Computed values

Formula & Symmetry & Theory & Pugh's ratio B/G & Longitudinal speed of sound [km s⁻¹] & Speed of sound (transverse waves) [km s⁻¹] & v$_{m}$ [km s⁻¹] & Debye temperature [K] & Glass limit of κ$_{lat}$ [W/mK] \\
\hline
BaCo$_{2}$O$_{7}$Si$_{2}$ & C2/c, #15 & r2SCAN+U & 1.75 & 5.12 & 2.91 & 3.24 & 407 & 1.1 \\